Computed values

We ran r2SCAN+rVV10 on orthorhombic La2O5Ti [Cmcm] and found that its unit cell volume (Z = 4) is 522.4 Å³.
When orthorhombic Hf3N4Ti [Cmmm] is calculated with DFT (PBE), the unit cell volume (16 atoms) is 178.0 Å³.
When C4H2O4 [P21/m] is calculated with r2SCAN+rVV10, the unit cell volume is 187.0 Å³ and the number of atoms in the cell is 20.
When α-O2Pb [Pbcn] is calculated with DFT (r2SCAN), the unit cell volume is 164.4 Å³, the number of atoms in the cell is 12 and the volume per atom is 13.70 Å³.
We ran DFT (r2SCAN) on orthorhombic Mo3TaW4 [Pmmm] and found that its unit cell volume (8 atoms) is 128.1 Å³.
We ran CAM-B3LYP on trigonal CdPbS3Sn [P3m1] (remark: doubtful: it relaxed to a cell whose proportions differ from the given one's by over 8%) and found that its unit-cell volume is 160.8 Å³, its number of atoms in the cell is 6 and its volume per atom is 26.80 Å³.
We ran r2SCAN+rVV10 on C14H14Cl2N2O4Pt [C2/c] and found that its volume of the conventional unit cell is 1561 Å³, its number of formula units Z is 4 and its volume per atom is 10.55 Å³.
When cubic Ag2O [Pn-3m] is calculated with DFT (r2SCAN), the unit cell volume (Z = 2) is 107.6 Å³ and the volume per atom is 17.94 Å³.
We ran MACE-MPA-0 (machine-learned potential) on tetragonal AuCoSn [I4/mmm] and found that its cell volume (12 atoms) is 210.8 Å³.
When tetragonal SbScTi3 [P4/nmm] is calculated with r2SCAN+rVV10, the cell volume V is 194.2 Å³, the number of formula units Z is 2 and the volume per atom is 19.42 Å³.
We ran DFT (r2SCAN) on Ti2Pt3 [Cmcm] and found that its cell volume V (Z = 4) is 311.8 Å³.
We ran DFT (PBEsol) on rhombohedral In4P3Sb [R3m] and found that its volume of the conventional unit cell (hexagonal axes) is 661.2 Å³ and its number of formula units Z is 3.
When hexagonal BGaNP [P-6m2] is calculated with PBE+D3(BJ), the unit cell volume (Z = 1) is 64.59 Å³ and the volume per atom is 16.15 Å³.
When InMn2Rh3 [P4/mmm] is calculated with DFT (PBEsol), the conventional cell volume is 85.68 Å³ and the number of atoms in the cell is 6.
When monoclinic Ge3Sn5 [Cm] is calculated with GFN1-xTB (tight binding), the volume of the unit cell is 473.1 Å³ and the number of formula units Z is 2.
We ran DFT (LDA) on tetragonal Ag4CaMg2 [I4/mmm] and found that its cell volume (Z = 2) is 264.6 Å³ and its volume per atom is 18.90 Å³.
When tetragonal BeN4Sc2Si [I-42m] is calculated with MS1, the volume of the conventional unit cell (Z = 2) is 184.4 Å³.
When hexagonal AsLa5Pb3 [P63/mcm] is calculated with DFT (r2SCAN), the volume of the unit cell is 601.7 Å³ and the number of formula units Z is 2.
When rhombohedral H6In2Ra [R3m] is calculated with PET-MAD-S 1.6 (machine-learned potential), the unit-cell volume (hexagonal axes) is 587.3 Å³ and the number of formula units Z is 3.
We ran DFT (r2SCAN) on monoclinic Si2Zr [P21/m] and found that its unit cell volume is 100.5 Å³ and its number of atoms in the cell is 6.
When trigonal In4SSe2Te [P3m1] is calculated with PBE+D3(BJ), the unit cell volume (8 atoms) is 236.9 Å³.
We ran SevenNet-l3i5 (machine-learned potential) on hexagonal Al3Hf3NiPt2 [P-62m] and found that its unit-cell volume is 153.3 Å³ and its number of formula units Z is 1.
We ran r2SCANh on rhombohedral HfMnO3 [R3c] and found that its volume of the conventional unit cell (hexagonal axes) is 358.2 Å³ and its number of atoms in the cell is 30.
When Pd4CuIn3 [P4/mmm] is calculated with DFT (r2SCAN), the volume of the unit cell is 130.7 Å³ and the number of atoms in the cell is 8.